Simulation summary

crystal  space group  system  functional  remark  result
La6SbBi5  C2/m  (010) surface, 20.8 Å film  HSE12s  -  density of states N(E) averaged over approximately EF ± 0.2 eV 0.168 states/eV per atom
PtTa2S2Se4  P3m1  in the HfTa2S2Se4 lattice  r2SCAN+rVV10  -  density of states N(E) averaged over approximately EF ± 0.2 eV 0.723 states/eV per atom
AgCuAl  I4mm  -  DFT (r2SCAN)  doubtful: it relaxed to a cell whose proportions differ from the given one's by over 8%  density of states N(E) averaged over approximately EF ± 0.2 eV 0.227 states/eV per atom; mean carrier speed at the Fermi energy 11.87 10⁵ m/s; second-order elastic constant C11 149.5 GPa; second-order elastic constant C12 112.8 GPa; second-order elastic constant C13 122.7 GPa; second-order elastic constant C33 111.8 GPa
Mg3YSc3  -  thin (0001)-oriented layer, with a thickness of about 13 Å, orientation given in the ordered crystal's own axes  DFT (r2SCAN)  -  density of states N(E) averaged over approximately EF ± 0.2 eV 1.511 states/eV per atom
Zr2TaSiC4  P3m1  -1.5% biaxial strain in the (11-20) plane  hybrid DFT (HSE06)  -  density of states N(E) averaged over approximately EF ± 0.2 eV 0.363 states/eV per atom; E_strain 5.627 meV/atom; ⟨σ∥⟩ (tension positive) -4.192 GPa
Co2WSi2  I4/mmm  -  hybrid DFT (HSE06)  -  density of states N(E) averaged over approximately EF ± 0.2 eV 0.364 states/eV per atom; shear modulus (VRH average) 107.7 GPa; Young's modulus (Voigt–Reuss–Hill average) 283.3 GPa; second-order elastic constant C11 379.2 GPa; second-order elastic constant C12 203.9 GPa; second-order elastic constant C13 177.0 GPa
Y2CoSn3  Cm  -  hybrid DFT (HSE06)  -  density of states N(E) averaged over approximately EF ± 0.2 eV 0.435 states/eV per atom
Nb8Pt  Fmmm  -  hybrid DFT (HSE06)  -  density of states N(E) averaged over approximately EF ± 0.2 eV 0.608 states/eV per atom
half-Heusler LiInGe  F-43m  -  OFR2  -  density of states N(E) averaged over approximately EF ± 0.2 eV 0.013 states/eV per atom
Zn2SSe  Pmmn  -  DFT (LDA)  doubtful  density of states N(E) averaged over approximately EF ± 0.2 eV 0.273 states/eV per atom
Y2BiO2  I4/mmm  biaxially strained by -2.4% in the (100) plane  DFT (r2SCAN)  -  density of states N(E) averaged over approximately EF ± 0.2 eV 0.121 states/eV per atom; ⟨σ∥⟩ (tension positive) -2.753 GPa
Pt2B  P63/mmc  -  OFR2  -  density of states N(E) averaged over approximately EF ± 0.2 eV 0.568 states/eV per atom
TiP-type ZrAs  P63/mmc  at 2.5 GPa  DFT (PBEsol)  -  density of states N(E) averaged over approximately EF ± 0.2 eV 0.291 states/eV per atom
ZrNi2Cu  I4/mmm  (100) surface, 7.6 Å film  DFT (r2SCAN)  -  density of states N(E) averaged over approximately EF ± 0.2 eV 0.836 states/eV per atom
BaInGa3  I-4m2  -  rev-vdW-DF2  -  density of states N(E) averaged over approximately EF ± 0.2 eV 0.261 states/eV per atom
BaRh2Sn  R-3m  under uniaxial strain of -0.75% in the [0001] direction  hybrid DFT (HSE06)  -  density of states N(E) averaged over approximately EF ± 0.2 eV 0.392 states/eV per atom; mean carrier speed at the Fermi energy 6.141 10⁵ m/s; E_strain 0.266 meV/atom; uniaxial normal stress (compression negative) -0.591 GPa
YCu3P  I4mm  in the YRh3P lattice  HSEsol+SOC  -  density of states N(E) averaged over approximately EF ± 0.2 eV 0.288 states/eV per atom
VGe2  P6222  +2% biaxial strain in the (0001) plane  optB86b-vdW  doubtful: the average over energy may be far from the value at the Fermi level itself, and can even change the other way  density of states N(E) averaged over approximately EF ± 0.2 eV 0.611 states/eV per atom
RuPtO4  Cmmm  -  r2SCAN+SOC  -  density of states N(E) averaged over approximately EF ± 0.2 eV 0.545 states/eV per atom
MgRh2CuB  P4/mmm  in the MgRh2PtB lattice  DFT (PBEsol)  -  density of states N(E) averaged over approximately EF ± 0.2 eV 0.195 states/eV per atom; unscreened plasma energy averaged over polarisation directions 2.134 eV; unscreened plasma energy in the basal plane 2.248 eV; unscreened plasma frequency along c 1.885 eV; ⟨ρλ⟩ (orientational average) 52.76 10⁻¹⁶ Ω m²; in-plane ρλ product 51.03 10⁻¹⁶ Ω m²
Y2Pt6Si  R-3m  (0001) surface, 17.3 Å film  AM05  -  density of states N(E) averaged over approximately EF ± 0.2 eV 0.290 states/eV per atom
MgSc2CAs  P4/mmm  -  SCAN  -  density of states N(E) averaged over approximately EF ± 0.2 eV 0.356 states/eV per atom
HfSn2Se6  C2/m  -  rVV10  -  density of states N(E) averaged over approximately EF ± 0.2 eV 0.192 states/eV per atom; shear modulus (VRH average) 16.46 GPa; Young's modulus (Voigt–Reuss–Hill average) 42.59 GPa; νH 0.294
Hf2TiS2Se4  P3m1  -3% biaxial strain in the (0001) plane  MGGAC  -  density of states N(E) averaged over approximately EF ± 0.2 eV 0.073 states/eV per atom
La3RuZn2  P4/mmm  -  hybrid DFT (HSE06)  -  density of states N(E) averaged over approximately EF ± 0.2 eV 0.893 states/eV per atom
ZnNi5  Cmmm  +1.5% uniaxial strain along [100]  DFT (r2SCAN)  -  density of states N(E) averaged over approximately EF ± 0.2 eV 0.954 states/eV per atom; electron spin polarization in an energy window around EF -60.91 %; largest atomic spin magnetic moment 0.561 μB
Ti2TaVC2  Cm  -  MS-PBEl  -  density of states N(E) averaged over approximately EF ± 0.2 eV 0.729 states/eV per atom
Mg5Sn3  P4/mmm  in the Cd5Sn3 lattice  HSEsol  -  density of states N(E) averaged over approximately EF ± 0.2 eV 0.365 states/eV per atom
Pd3Au3In2  Pmmm  -1.5% uniaxial strain along [001]  DFT (PBEsol)  doubtful: the k-mesh, or the interpolation on it, may be too coarse  density of states N(E) averaged over approximately EF ± 0.2 eV 0.376 states/eV per atom
Nb7Mo  P4/mmm  biaxially strained by -0.75% in the (110) plane  r2SCAN+D3(BJ)  -  density of states N(E) averaged over approximately EF ± 0.2 eV 1.207 states/eV per atom; E_strain 1.171 meV/atom; ⟨σ∥⟩ (tension positive) -1.297 GPa
BaMgAu2Zn2  P-3m1  in the BaMgAu2Al2 lattice  DFT (r2SCAN)  -  density of states N(E) averaged over approximately EF ± 0.2 eV 0.517 states/eV per atom; unscreened plasma energy averaged over polarisation directions 5.388 eV; unscreened plasma energy in the basal plane 6.466 eV; ⟨ρλ⟩ (orientational average) 13.47 10⁻¹⁶ Ω m²; in-plane ρλ product 9.666 10⁻¹⁶ Ω m²
ZnFeSb  P4/nmm  -  HISS  doubtful: a missing or small moment may come from starting with too little spin, or none  density of states N(E) averaged over approximately EF ± 0.2 eV 0.297 states/eV per atom